| Crystal | Space group | Functional | Result |
|---|---|---|---|
| Al2Sr3P4 | Pnnm, no. 58 | r2SCAN+rVV10 shifted to the HSE06 gap | refractive index at long wavelengths 2.71; electronic permittivity 7.35; refractive index at 589 nm 3.03; birefringence at long wavelengths 0.057; birefringence at 589 nm 0.008; onset of direct absorption at 1 per μm 1.86 eV |
| C12H9BrClN3O3 | Cc, no. 9 | r2SCAN+rVV10 shifted to the HSE06 gap | refractive index at long wavelengths 1.85; electronic permittivity 3.42; refractive index at 589 nm 1.93; birefringence at long wavelengths 0.305; birefringence at 589 nm 0.390; Abbe number 13 |
| C8H14CdO12 | P-1 | r2SCAN+rVV10 shifted to the HSE06 gap | refractive index at long wavelengths 1.64; electronic permittivity 2.69; refractive index at 589 nm 1.67; birefringence at long wavelengths 0.364; birefringence at 589 nm 0.403; Abbe number 33 |
| Sr4Fe4O11 | Cmmm | r2SCAN+U shifted to the HSE06 gap | refractive index at long wavelengths 2.59; electronic permittivity 6.70; refractive index at 589 nm 3.81; birefringence at long wavelengths 0.466; birefringence at 589 nm 1.888; onset of direct absorption at 1 per μm 1.88 eV |